Calculated properties

Compound & Symmetry & Case & Functional & Remark & Result \\
\hline
SrMg2Ti2O7 & Imm2 & - & r2SCAN & - & average volume per atom 11 Å³ per atom \\
rhombohedral MnAl$_2$Sb$_2$(PO$_4$)$_6$ & No. 148 & - & r²SCAN+U & - & 3d orbital population per Mn atom (occupied states) 5.1; centroid of the occupied Mn 3d PDOS (E$_{VBM}$ = 0) -2.03 eV; 3p orbital population per Al atom (occupied states) 0.8; centroid of the occupied Al 3p PDOS (E$_{VBM}$ = 0) -5.62 eV; 5s orbital population per Sb atom (occupied states) 0.6; centroid of the occupied Sb 5s PDOS (E$_{VBM}$ = 0) -10.42 eV \\
monoclinic NaAlTe$_2$ & No. 5 & - & PET-OMat-S (machine-learned potential) & - & lowest zone-center optical phonon frequency (negative if imaginary) 41.30 cm⁻¹ \\
Ni5Co3O8 & Im-3m & - & r²SCAN+U & - & maximum local magnetic moment 2.57 Bohr magnetons; saturation magnetic polarisation J$_s$ 0.00 T; magnetic energy difference ΔE = E$_{other}$ − E$_{FM}$ (lowest-energy other order) -91 meV per magnetic atom \\
cubic MgAl$_2$O$_4$ (100)/cubic CrN (100) heterojunction & - & - & r²SCAN+rVV10 with HSE06 band edges & - & valence band offset E$_v$(film) − E$_v$(substrate) -2.91 eV; conduction band offset E$_c$(film) − E$_c$(substrate) 2.74 eV \\
rhombohedral HfInS$_2$ & No. 166 & - & r²SCAN+rVV10 & - & N(E) within ~0.2 eV of E$_F$ 0.380 states/eV per atom; mean carrier speed at the Fermi energy 6.385 10⁵ m/s \\
(14$\bar{5}$0)-oriented rhombohedral Bi$_6$WO$_{12}$ surface & No. 148 & top layer 2 Bi (out of Bi$_6$WO$_4$), then 2 O, 2 O, Bi$_4$WO$_4$ (out of Bi$_6$WO$_4$) and 2 O, from the bulk band edges & HSE06 & - & surface ionization potential (IP) 5.2 eV \\
(21$\bar{3}$1)-oriented hexagonal platinum monoboride surface & No. 194 & - & r2SCAN & - & surface energy σ 0.5 J m⁻² \\
trigonal HgZn$_3$S$_2$Te$_2$ & No. 156 & - & MACE-MPA-0 (machine-learned potential) & without LO-TO splitting & highest Γ-point phonon frequency 271 cm⁻¹ \\
orthorhombic Mn$_2$CoSb & No. 44 & - & r2SCAN & - & stiffness coefficient c$_{44}$ 54.1 GPa; stiffness coefficient c$_{55}$ 41.0 GPa; stiffness coefficient c$_{66}$ 73.0 GPa \\
tetragonal SrMg$_2$Cd$_9$ & No. 141 & - & r2SCAN & - & modulus of rigidity (G) 25 GPa; modulus of elasticity in tension 65 GPa \\
huntite-type CeFe3(BO3)4 & - & - & r²SCAN+U & - & iron electric field gradient (V$_{zz}$) -1.39 ×10²¹ V/m²; EFG asymmetry parameter η at the Fe site 0.55 \\
half-Heusler TiNiGe & - & - & r2SCAN & - & wavenumber ν̃ of the most intense IR line 286 cm⁻¹; IR intensity of the most intense mode 1293 km/mol; total infrared intensity 1367 km/mol; ω$_{LO}$,max 328 cm⁻¹ \\
monoclinic K$_2$ZrGe$_2$O$_7$ & No. 15 & oxygen-site fluorine, Wyckoff site 8f, x = 0.13, y = 0.06, z = 0.46, optimal growth conditions for forming this defect & r²SCAN with HSE06 band edges & - & midgap formation energy 0.36 eV \\
tetragonal ordered Hg$_{0.5}$Zn$_{0.5}$Se & No. 122 & zinc vacancy defect & r²SCAN+rVV10 with HSE06 band edges & - & E(2+/0) - E$_{VBM}$ 0.13 eV; E$_{CBM}$ - E(2+/0) 0.87 eV; E(0/2−) - E$_{VBM}$ 0.40 eV; E$_{CBM}$ - E(0/2−) 0.60 eV \\
rhombohedral ordered Mg$_{0.8}$Zn$_{0.2}$Se & No. 160 & magnesium vacancy defect, Wyckoff site 3a, x = 0, y = 0, z = 0.4 & r²SCAN+rVV10 with HSE06 band edges & - & ZPL energy for electron capture by the -1 charge state 1.21 eV; reorganization energy for electron capture by the q = -1 defect 0.55 eV; average phonon energy for electron capture in charge state -1 27 meV; Huang–Rhys factor (lower bound) for electron capture in the -1 charge state 20.5; classical electron capture barrier for charge state -1 0.20 eV; luminescence peak if a centre of charge -1 captures an electron radiatively 0.66 eV \\
tetragonal calcium selenate & No. 88 & calcium-site lithium & r²SCAN with HSE06 band edges & - & E(0/−) - E$_{VBM}$ 1.49 eV; E$_{CBM}$ - E(0/−) 4.28 eV \\
monoclinic K$_3$TiMn$_2$As$_3$S & No. 8 & - & r²SCAN+rVV10 & - & formation energy per atom -0.8 eV/atom \\
orthorhombic Ta$_4$MoFe$_3$ & No. 47 & - & r2SCAN & - & average Bader charge of Ta 0.75 e; average Bader charge of Mo -0.68 e; average Bader charge of Fe -0.78 e \\
UTm$_{2}$Cs$_{2}$S$_{6}$ & C2/m, no. 12 & - & r²SCAN+rVV10 & 4f levels left out & convex hull distance ΔE$_{hull}$ 0.0 meV/atom; crystallographic density D$_x$ 5.13 g/cm^3; total mag. moment w/o 4f contribution 0.00 μB per formula unit; spin-orbit-corrected formation energy per atom -2.072 eV/atom \\
orthorhombic cesium hydroxide & No. 62 & - & r2SCAN & - & static relative permittivity 12 \\
monoclinic CsTl$_3$In$_2$Cl$_6$ & No. 12 & - & HSE06 & - & calculated minimum direct energy gap 3.08 eV; calculated band gap with SOC 2.89 eV; calculated spin-orbit-corrected direct band-gap energy 2.97 eV \\
hexagonal Zr$_2$CAs & No. 194 & - & r2SCAN & - & stiffness coefficient c$_{11}$ 275 GPa; stiffness coefficient c$_{12}$ 96.9 GPa; stiffness coefficient c$_{13}$ 117 GPa; stiffness coefficient c$_{33}$ 324 GPa; stiffness coefficient c$_{44}$ 140 GPa \\
tetragonal Nb$_2$Sn & No. 139 & - & r2SCAN & - & Debye temperature derived from elastic moduli 382.8 K \\